An Al interstitial defect in orthorhombic InGaN2 (space group Pmc21, orthorhombic) was studied in DFT-r2SCAN (remark: may include the filling of a band, with the framework broken), where its Al–host binding energy for a single guest atom equals -3.51 eV.